* Ru2Pt (Immm, no. 71): MACE-MPA-0 (machine-learned potential) unit cell volume (Z = 2) 86.91 Å³, volume per atom 14.48 Å³
* Hf5Zr3As2N8Te2 (P3m1, no. 156): r²SCAN unit cell volume 318.0 Å³, number of formula units Z 1